Calculated properties

Formula; Functional; Remark; Calculated band gap energy by the Tauc method [eV]; RI at 633 nm
non-crystalline yttrium silicon boron aluminum oxide (Si/(Y+Si+B+Al) = 0.39, B/(Y+Si+B+Al) = 0.13, Al/(Y+Si+B+Al) = 0.08); r2SCAN with HSE06's shift; a learned potential made the glass; 6.30; 1.720